Computed values

r²SCAN+rVV10 gives Fm-3m LaTe(100) on Fm-3m Cu(100) a work of separation of 1.64 J/m², a shortest distance across of 2.68 Å and a contact potential of -1.70 eV.
SevenNet-0 (machine-learned potential) predicts that CaZn2O3 in Immm has a volume of 11.9 Å³/atom.
r²SCAN+rVV10 predicts that Zr2SiAsTe2 in P-4m2 has a formation energy of -0.98 eV/atom.
PET-OMAD-S (machine-learned potential) gives Mg3Ca in Fm-3m (remark: without LO-TO splitting) a highest zone-center phonon frequency of 229 cm-1.
HSE06 with spin–orbit coupling gives the junction between GaAs0.625P0.375 and Al0.6875Ga0.3125As, coherently strained to (110)-oriented GaAs an electron barrier from the first layer into the second of 0.132 eV, a hole barrier from the first layer into the second of 0.270 eV, a computed first layer's gap of 1.548 eV and a computed second layer's gap of 1.950 eV.
r²SCAN+rVV10 predicts that Zr4SnSe8 in R-3m has a field gradient Vzz (Sn) of -0.91 ×10²¹ V/m² and a field gradient's asymmetry (Sn) of 0.00.
PBEsol predicts that BeZn3Te4 in I-42m ((001)-plane biaxial strain: -2%) has a lowest optical phonon at the zone centre (negative if imaginary) of 57.77 cm⁻¹, a mean electronic relative permittivity of 8.644, a long-wavelength refractive index (mean over directions) of 2.940 and a birefringence (extraordinary less ordinary index) of 0.031.
r2SCAN predicts that Hf3Pd2Si4 in C2/m has an absorption of a small sphere in water (400 to 700 nm) of 14 μm²/μm³ and an absorption of a small sphere in water (700 to 1350 nm) of 4.9 μm²/μm³.
r²SCAN with HSE06 band edges predicts that a Cu vacancy (V_Cu) in Cu2AlBSe4 in I-4 (Wyckoff position 2c at (0, 0.5, 0.25)) has a transition level above valence band (0/-1) of 0.10 eV and a transition level below conduction band (0/-1) of 2.54 eV.
r2SCAN predicts that Fr3KF4 in Cmmm has a mean Bader charge (Fr) of 0.90 e, a mean Bader charge (K) of 0.89 e and a mean Bader charge (F) of -0.90 e.
r2SCAN predicts that Al-site In (In_Al) in V6AlSn in Pm-3 (site fraction 1/4) has a density of states within about 0.4 eV of the Fermi level of 1.277 states/eV per atom.
r2SCAN predicts that Cu23Ag17 in P1 has a bulk modulus of 127 GPa.